Calculated properties

r2SCAN gives rhombohedral lead metagermanate (R-3, rhombohedral) a ρ_calc of 6.35 g/cm³, an energy relative to competing phases of -20 meV per atom and an atomisation energy per atom of 4.69 eV per atom. Experimentally, PbGeO3 (phase not stated) has a density of 6.54 g/cm³ (single crystal).
r2SCAN predicts that non-crystalline Co65Fe22Nb13 (remark: a learned potential made the glass; some cells are partly ordered) has a density d of 8.63 g/cm³.
r2SCAN predicts that FeCoPd6 (P4/mmm) has a ρ_calc of 10.91 g/cm³, an energy relative to competing phases of 36 meV per atom, an atomisation energy per atom of 4.32 eV per atom and an electronic density of states at the Fermi level N(EF) of 0.67 per eV per atom.
r2SCAN predicts that tetragonal LiSiBO4 (I-4, tetragonal) has a ρ_calc of 2.78 g/cm³ and an atomisation energy per atom of 6.08 eV per atom.